First-principles data

Compound  Symmetry  Functional  Remark  Computed reach of empty surface states into the gap [eV]  Computed reach of filled surface states into the gap [eV]  Computed part of the gap that surface states fill [eV]
orthorhombic Ag2Al6AsP3S4  No. 26  a search for surface states (r2SCAN)  -  0.00  0.06  0.06
chalcopyrite As2BeSi  -  a search for surface states (r2SCAN)  may differ on a face or cut of like energy  0.73  0.00  0.73